Computed values

compound; symmetry; functional; remark; mixing energy relative to K2TeO3 and Na2TeO3 in the P-3 structure [meV per atom]
KNa3Te2O6; P-3; SCAN; doubtful: the cell and its end members may not have kept one structure; 28.44